Calculated properties

formula	symmetry	theory	result
Ba2Pd5Sb4 (barium palladium antimonide)	Fmmm	r²SCAN+rVV10	shortest Pd–Sb bond length 2.63 Å; shortest Ba–Sb bond length 3.60 Å
Sc3TlN (scandium thallium nitride)	Pm-3m	r²SCAN+rVV10	G 91 GPa; Young's modulus (Y) 216 GPa